Computed values

With DFT-PBEsol, we obtain for LaYSbO<sub>2</sub> (I4mm) a unit cell volume of 206.0 Å³, a number of atoms in the cell of 10 and a volume per atom of 20.60 Å³.

Calculations on Sc<sub>5</sub>CN<sub>4</sub> (I4/m) with DFT (r2SCAN) yield a conventional cell volume (20 atoms) of 233.0 Å³.

Calculations on Y<sub>2</sub>GeSe (R-3m) with r²SCAN+rVV10 yield a unit cell volume (hexagonal axes, Z = 3) of 297.6 Å³.

With DFT (r2SCAN), we obtain for CaAgZnGe2 (I-4m2) a conventional cell volume (Z = 2) of 197.4 Å³.

Calculations on Mo2CAs (Pmm2) with OFR2 yield a conventional cell volume (12 atoms) of 158.3 Å³ and a volume per atom of 13.20 Å³.

With r²SCAN+rVV10, we obtain for BaPbTi<sub>2</sub>O<sub>6</sub> (P4mm) (remark: doubtful: it relaxed to a cell whose proportions differ from the given one's by over 8%) a cell volume V (Z = 1) of 126.8 Å³.

With DFT (r2SCAN), we obtain for Ni<sub>4</sub>Bi<sub>3</sub>Sb (Pmm2) a unit cell volume of 149.9 Å³ and a number of formula units Z of 1.

With PET-MAD-S 1.6 (machine-learned potential), we obtain for InScAl2N4 (Pmm2) a unit cell volume (8 atoms) of 94.62 Å³.